Computed values

Within PET-MAD-S 1.6 (machine-learned potential), Al5BiP3Sb (R3m, no. 160) is found to have a unit cell volume (hexagonal axes, 30 atoms) of 727.2 Å³ and a volume per atom of 24.24 Å³. Fe4RuTa (F-43m, no. 216) was studied in MACE-MPA-0 (machine-learned potential), where its unit cell volume equals 308.5 Å³ and its number of formula units Z equals 4. Cu2GeS3TeZn (Cm, no. 8) was studied in PBEsol, where its unit cell volume equals 320.5 Å³ and its number of formula units Z equals 2. Within PET-OMat-S (machine-learned potential), HgMnSeTe (P3m1, no. 156) (remark: not the ground state) is found to have a unit cell volume (8 atoms) of 248.4 Å³ and a volume per atom of 31.05 Å³. PTa (Cmcm, no. 63) was studied in OFR2, where its unit cell volume equals 122.8 Å³ and its number of formula units Z equals 4. Within r2SCAN+rVV10, Cd5SeTe4 (I-4, no. 82) is found to have a unit cell volume of 665.2 Å³, a number of formula units Z of 2 and a volume per atom of 33.26 Å³. Within HISS+SOC, AuCu2InSn2 (P-4m2, no. 115) is found to have a unit cell volume of 120.1 Å³, a number of atoms in the cell of 6 and a volume per atom of 20.02 Å³. Within PET-MAD-S 1.6 (machine-learned potential), Ag4CuAl5 (P-6m2) is found to have a unit cell volume (Z = 1) of 159.3 Å³ and a volume per atom of 15.93 Å³. Within OFR2, Y3Al (Pm-3m) is found to have a unit cell volume of 106.5 Å³ and a number of atoms in the cell of 4. Within SCAN, N3Rb (P4/mmm, no. 123) is found to have a unit cell volume of 76.21 Å³ and a number of formula units Z of 1. C3Nb2Ta2 (R3m, no. 160) was studied in r2SCAN+rVV10, where its unit cell volume (hexagonal axes, Z = 3) equals 258.8 Å³. Within PBEsol, In4LaZn2 (Cmmm, no. 65) is found to have a unit cell volume of 320.5 Å³ and a number of atoms in the cell of 14. Within PET-MAD-S 1.6+D3(BJ) (machine-learned potential), BiPbRb (P6_3mc, no. 186) is found to have a unit cell volume of 247.0 Å³ and a number of formula units Z of 2. Within r2SCAN+rVV10, Ac5Se8Sr (I-4, no. 82) is found to have a unit cell volume (Z = 2) of 815.4 Å³. HfRe (Pm-3m) was studied in r2SCAN+SOC, where its unit cell volume (2 atoms) equals 34.80 Å³. rock salt NpP was studied in LDA, where its unit cell volume equals 164.1 Å³ and its number of formula units Z equals 4.